First-principles data

DFT (r2SCAN) predicts that ZrGe [Pnma] has a bulk resistivity at room temperature of 27 micro-ohm cm. In the lab, it shows a resistivity of 61.8 μΩ cm (298 K).
DFT (r2SCAN) predicts that Sc7Zr3 [C2/m] has a ρλ along the worst axis of 38.1 ×10⁻¹⁶ Ω m².
DFT (r2SCAN) gives La2Ag2In3 [C2/m] an electric field gradient (EFG) Vzz at lanthanum nuclei of 3.32 ×10²¹ V/m², an asymmetry parameter η of the La EFG tensor of 0.31, a modulus of the lanthanum nuclear quadrupole coupling e²Qq/h of 16.6 MHz, a maximum lanthanum nuclear quadrupole resonance (NQR) frequency of 3.51 MHz, an electric field gradient (EFG) Vzz at silver nuclei of -2.02 ×10²¹ V/m² and an asymmetry parameter η of the Ag EFG tensor of 1.
DFT (r2SCAN) gives MgCN2 [Pnma] (under an applied pressure of 3 GPa) a unit cell dimension a of 10.69 Å, a b of 3.215 Å, a c of 4.741 Å, a calculated density of 2.622 g/cc, a mean distance to the closest neighbouring atom of 1.456 Å and a distance from nitrogen to the closest atom in its first coordination shell of 1.221 Å.
r2SCAN + SOC predicts that KNa2HfF8 [P2/m] has a magnetocrystalline anisotropy coefficient of 0.014 MJ/m³ and an E_MCA of 0.0082 meV per magnetic atom.
DFT (r2SCAN) predicts that Ca2CoRu3Ge4 [P-4m2] has an elastic tensor component C11 of 187 GPa, an elastic tensor component C12 of 64.3 GPa, an elastic tensor component C13 of 80.0 GPa, an elastic tensor component C33 of 146 GPa, an elastic tensor component C44 of 54.2 GPa and an elastic tensor component C66 of 73.7 GPa.
DFT-PBEsol gives Fe5CoRh2 [I4/mmm] a ΔH_mix relative to Fe5Rh3 (Im-3m) and Fe5Co3 (Im-3m) of 17.12 meV/atom, a shear modulus (VRH average) of 99.19 GPa, an isotropic Young's modulus in the Voigt–Reuss–Hill (VRH) scheme of 257.7 GPa, a highest Γ-point phonon frequency of the simulation cell of 322.9 cm-1, a Poisson's ratio (Voigt–Reuss–Hill average) of 0.299 and a polycrystalline P-wave velocity of 6.104 km s⁻¹.
hybrid DFT (HSE06) gives a calcium interstitial (Ca(i)) in a-La0.4O0.6 (arithmetic mean over sites) (remark: this method missed its lab check; a learned potential made the glass; only 2 of 4 sites gave a value) an ε_vert(+1→+2) − E_VBM of 2.84 eV and a vertical charge transition level below the CBM, charge +1 to +2 of 1.90 eV.
HSE06 + SOC gives electron transport in scheelite ZrGeO4 a maximum S²σ/τ at room temperature of 23 ×10¹⁰ W/(m K² s), a maximum S²σ/τ at 600 K of 43 ×10¹⁰ W/(m K² s) and a maximum S²σ/τ at 900 K of 51 ×10¹⁰ W/(m K² s).
r2SCAN+rVV10 gives In2BiAs [I-42d] a Wulff shape elongation of 1, a flatness of the equilibrium crystal shape of 1.003, a Wulff area fraction of the main facet family of 60 %, a weighted surface energy γ̄ (Wulff shape) of 0.54 J m-2, a formation energy ΔEf for a 5 nm crystallite of -0.037 eV per atom and a Wadell sphericity of the Wulff polyhedron of 0.92.
DFT (r2SCAN) gives HfZn3 [Pm-3m] a density of states within about 0.2 eV of the Fermi energy of 0.576 states/eV per atom and a mean carrier speed at the Fermi energy of 5.191 10⁵ m/s.
DFT (r2SCAN) gives TaRh2Pd [P4/mmm] a CIE 1976 lightness of 82, an a* of 2, a color parameter b* of -2 and a C*ab of 2.
r2SCAN+U+rVV10 gives BaMnCl4 [I4_1/amd] a Ba 5p orbital occupancy per atom of 6.0, an occupied Ba 5p band centre relative to the VBM of -10.89 eV, a Mn 3d orbital occupancy per atom of 5.2, an occupied Mn 3d band centre relative to the VBM of -2.23 eV, a Cl 3p orbital occupancy per atom of 5.7 and an occupied Cl 3p band centre relative to the VBM of -1.69 eV.
DFT (r2SCAN) predicts that a (100)-oriented surface of CsSrF3 [Pm-3m] (terminated by CsF over SrF2, from the bulk band edges) has a surface ionisation energy of 7.3 eV.
r2SCAN+rVV10 predicts that CsLiCaCl4 [P2_1/m] has a nearest-neighbour Li–Cl distance of 2.25 Å, a nearest-neighbour Ca–Cl distance of 2.69 Å and a nearest-neighbour Cs–Cl distance of 3.25 Å.
r2SCAN+rVV10 gives BaPtBi [Imma] a ρλ along the worst axis of 130 ×10⁻¹⁶ Ω m².